Simulation summary

At the r2SCAN level, ZrF3 (space group P4/n) shows a unit cell volume of 196.5 Å³, a number of atoms in the cell of 16 and a volume per atom of 12.28 Å³.

At the SevenNet-l3i5 (machine-learned potential) level, KTaO3 (potassium tantalate) (space group C2/m) shows a unit cell volume of 653.5 Å³, a number of atoms in the cell of 40 and a volume per atom of 16.34 Å³.

At the r2SCAN level, RbPO3 (space group P21/c) shows a unit cell volume (20 atoms) of 331.8 Å³ and a volume per atom of 16.59 Å³.

At the PBEsol level, PbZrO3 (space group P4mm) shows a unit cell volume of 71.84 Å³ and a number of atoms in the cell of 5.